Computed values

[r2SCAN shifted to the HSE06 gap] monoclinic Sr2ScUS6 (P21/c, no. 14): n(0) = 2.44, ion-clamped dielectric constant = 5.97, 589 nm refractive index = 2.63, Δn(λ → ∞) = 0.025, birefringence at 589 nm = 0.033, photon energy hν at the 1 per micron onset of direct absorption = 3.04 eV
[DFT (r2SCAN)] orthorhombic perovskite gadolinium orthogallate: 1D u_rms(Gd) at 0 K = 0.031 angstrom, 1D u_rms(Ga) at 0 K = 0.035 angstrom, 1D u_rms(O) at 0 K = 0.054 angstrom